Computed values

* Cd₂Hg₄S₃Se₃ in P3m1: r2SCAN meta-GGA conventional cell volume 331.9 Å³, number of formula units Z 1
* VRuCoPt in P1̄: HSE06 hybrid DFT conventional cell volume 50.67 Å³, number of atoms in the cell 4, volume per atom 12.67 Å³
* kotoite-type Mn₃(BO₃)₂: r²SCAN+U conventional cell volume 230.3 Å³, number of atoms in the cell 22, volume per atom 10.47 Å³
* ScZrAu₆ in Pmm2: r2SCAN meta-GGA conventional cell volume 144.9 Å³, number of formula units Z 1
* InGa₆Sb₅As₂ in R3m: r2SCAN meta-GGA conventional cell volume (hexagonal axes) 1174 Å³, number of formula units Z 3
* Sc₃Sn in P6₃/mmc: HSE06 hybrid DFT conventional cell volume 182.8 Å³, number of formula units Z 2
* MoN₂ in P6̄m2: PET-OMat-S (machine-learned potential) conventional cell volume 28.73 Å³, number of formula units Z 1, volume per atom 9.578 Å³
* PN₂F₅ in P1: rVV10 (remark: doubtful) conventional cell volume (Z = 1) 127.1 Å³
* TiAuTl₂ in P4/mmm: LAK conventional cell volume 89.55 Å³, number of atoms in the cell 4
* BaAsO₃ in Fm3̄m: DFT (PBEsol) conventional cell volume 516.0 Å³, number of atoms in the cell 40
* HgBe3Te4 in I-42m: HSEsol conventional cell volume 391.5 Å³, number of atoms in the cell 16
* Ba₃V₄O₁₃ in C2/c: r2SCAN meta-GGA conventional cell volume 1350 Å³, number of atoms in the cell 80